Crystal; Space group; System; Functional; Magnetic moment [μ_B/atom]; experimental value
tetragonal SrVAlS4; P4/nbm, tetragonal; -; TASK; 0.3; -
cubic Co; P4132, cubic; biaxial ε∥ = -2.4%, (001) plane; HSE06; 1.9; unstrained Co (phase not stated): saturation moment per atom = 1.72 μB (saturation moment)
sillenite Bi12BO20; -; -; r2SCAN+rVV10; 0.0; -
trigonal TaW10Mo3As; P3m1, trigonal; -; r²SCAN; 0.0; -
YNi6Zn6; Immm; -; r²SCAN; 0.0; -
orthorhombic Rb2MgO2; Ibam, orthorhombic; -; r2SCAN+rVV10; 0.0; -
Na2InSbS4; R-3m; -; r2SCANh; 0.0; -
monoclinic MoPt4Se10; C2/m, monoclinic; -; LDA; 0.1; -